Simulation summary

| Compound | Symmetry | Theory | Conventional cell volume [Å³] | Number of formula units Z |
|---|---|---|---|---|
| Sc2Nb5Ga3Al20 | Cmmm | DFT-r2SCAN | 969.0 | 2 |